crystal; space group; functional; refractive index at 589 nm (at 52° from c); refractive index at 589 nm (along b); refractive index at 589 nm (at 35° from a)
GaICl; C2/m; r2SCAN+rVV10 shifted to the HSE06 gap; 1.98; 2.23; 2.24